DFT results

NbV$_2$Ru intermetallic (P4/mmm, no. 123) was studied in r2SCAN meta-GGA, where its wavelength (dip in reflectance) equals 420 nm and its reflectance (dip in reflectance) equals 57 %.

rhombohedral CdCN$_2$(01$\bar{1}$2) covered by rhombohedral KLuS$_2$(0001) was studied in r2SCAN+rVV10 with HSE06 band edges, where its valence offset (film less substrate) equals 2.54 eV and its conduction offset (film less substrate) equals 2.22 eV.

Pd$_3$Ag intermetallic (Pm$\bar{3}$m, no. 221) (under biaxial strain of -2.25% in the (001) plane) was studied in LAK (remark: doubtful), where its mean Fermi velocity equals 3.165 10⁵ m/s.

the cesium beryllium selenide Cs$_2$BeSe$_2$ (Cmmm, no. 65) was studied in HSE06 hybrid DFT, where its calculated least direct gap equals 3.67 eV and its calculated band gap with spin-orbit coupling equals 3.65 eV.

the strontium palladium oxide SrPdO$_3$ (R$\bar{3}$c, no. 167) was studied in r2SCAN meta-GGA, where its electron density of states mass equals 5.7 m_e, its effective density of conduction states at 300 K equals 3.4e+20 per cm³, its distance to the next conduction band equals 0.31 eV, its hole mass equals 1.8 m_e, its hole density of states mass equals 5.5 m_e and its effective density of valence states at 300 K equals 3.2e+20 per cm³.

W$_2$MnFe$_3$ intermetallic (P6$_3$/mmc, no. 194) was studied in r2SCAN meta-GGA, where its interband ε2 (3 eV) equals 22 and its interband ε2 (5 eV) equals 13.

Ti$_2$TaSn intermetallic (Cmcm, no. 63) was studied in optB88-vdW, where its volume equals 18.0 Å³ per atom.

Within r2SCAN meta-GGA, TiRh$_5$Zn$_4$ intermetallic (P4/mmm, no. 123) is found to have a reflectance (450 nm) of 49 %, a reflectance (550 nm) of 51 %, a reflectance (633 nm) of 50 % and a reflectance (650 nm) of 50 %.

Within r2SCAN+rVV10, VPS$_4$ (C2/m, no. 12) is found to have an energy above hull of 58 meV/atom, a cohesive energy of 4.08 eV/atom and a density of 3.18 g/cm³.

LiMn$_3$S$_4$F$_2$ (P$\bar{3}$m1, no. 164) was studied in r2SCAN+rVV10, where its plasma frequency equals 2.11 eV, its rms Fermi velocity equals 3.54 ×10⁵ m/s, its resistivity times mean free path equals 46.1 ×10⁻¹⁶ Ω m², its lowest plasma frequency equals 0.08 eV, its highest plasma frequency equals 2.58 eV and its resistivity times mean free path along best axis equals 30.8 ×10⁻¹⁶ Ω m².

Within r2SCAN+rVV10, the cesium bromide CsBr$_3$ (Pnma, no. 62) is found to have a gap slope with pressure of -39.1 meV/GPa, a calculated gap slope with log volume of 0.47 eV, a calculated least direct gap slope with log volume of 0.26 eV and a hydrostatic bulk modulus of 12.0 GPa.

Within r2SCAN+rVV10, CuAu-I ordered In$_{0.5}$Ga$_{0.5}$As (001) (half a plane of Ga termination above As) is found to have a surface energy of 0.90 J/m².

Within r2SCAN meta-GGA, Nb14PtSn (Cmmm) is found to have a unscreened plasma energy of free electrons of 4.38 eV, a least unscreened plasma energy over polarisations of 3.59 eV, a lowest plasmon of 20.41 eV, a plasmonic quality −ε1/ε2 at 633 nm of 0.32, a sunlight absorbed by an opaque piece of 33 % and a daylight through a 10 nm film of 19 %.

cubic SrN$_2$O$_6$(110)/tetragonal CdZnTe$_2$(100) [zincblende (110)] was studied in r2SCAN+rVV10, where its work of separation equals 0.31 J/m², its shortest distance across equals 2.39 Å and its interface dipole equals -0.08 eV.

a K$_{0.5}$Ag$_{0.5}$NbO$_3$/YScO$_3$ heterostructure (substrate: GdScO$_3$(001)) was studied in a dielectric-dependent hybrid + spin-orbit coupling, where its hole barrier from the first layer into the second equals 0.395 eV, its calculated first layer's gap equals 2.736 eV and its calculated second layer's gap equals 6.651 eV.

Within HSE06 hybrid DFT, C$_9$H$_{12}$N$_2$O$_7$S (P$\bar{1}$, no. 2) is found to have a calculated band gap of 4.05 eV.

BaMgGa3 (Cmcm) was studied in r2SCAN meta-GGA, where its resistivity times mean free path along worst axis equals 38.5 ×10⁻¹⁶ Ω m².

the zinc bismuth telluride ZnBi$_2$Te (R3m, no. 160) (using the ZnSb$_2$Te cell parameters) was studied in rev-vdW-DF2, where its bulk modulus equals 47 GPa.

Within r2SCAN meta-GGA, the (100) surface of Li2PtIn (F-43m) (ending in half a plane of LiIn over LiPt) is found to have a tensile surface stress averaged over directions of 0.9 N/m.

Within DFT-LDA, chalcopyrite AgInSe$_2$ is found to have a lowest optical phonon at the zone centre (negative if imaginary) of 28.07 cm⁻¹.

Within r2SCAN meta-GGA, Sr$_2$AuGe$_2$Si (Fmmm, no. 69) is found to have an absorption of a small sphere in water (400 to 700 nm) of 11 μm²/μm³ and an absorption of a small sphere in water (700 to 1350 nm) of 7.0 μm²/μm³.

Within r2SCAN+rVV10, the bismuth indium sulfide BiInS$_3$ (P2$_1$/m, no. 11) is found to have a highest mode slope of 6.4 cm-1/GPa, a highest mode Gruneisen parameter of 0.78, a least Gruneisen parameter of modes from 50 cm-1 of 0.27 and a bulk modulus of 38 GPa.

BaNi$_2$SbAs (P4/nmm, no. 129) was studied in r2SCAN meta-GGA, where its absorption of a small sphere in water (400 to 700 nm) equals 21 μm²/μm³ and its absorption of a small sphere in water (700 to 1350 nm) equals 9.8 μm²/μm³.

Within r2SCAN+rVV10, Ba$_8$PdPt$_3$ intermetallic (R$\bar{3}$m, no. 166) is found to have a states at Fermi level with spin-orbit coupling of 0.45 per eV per atom.